We ran r2SCAN on CuNiSr (P-6m2) and found that its NN Ni–Cu separation is 2.36 Å and its NN Sr–Ni separation is 3.20 Å.
We ran r2SCAN and r2SCAN+rVV10 on Ag(C4H4N2)(NO2) (C2/c) and found that its optical dielectric constant is 3.31, its ionic dielectric constant is 2.02, its refractive index is 1.82, its optical birefringence is 0.331, its sub-gap reflectivity R is 0.084 and its electronic polarizability α_e is 14.8 Å³ per formula unit.